rev-vdW-DF2 run on Sc2AgSn (Fm-3m) finished: conventional cell volume (Z = 4) = 340.5 Å³
r2SCAN run on Sr2RhPtN (P4/mmm) finished: unit cell volume = 106.5 Å³, number of formula units Z = 1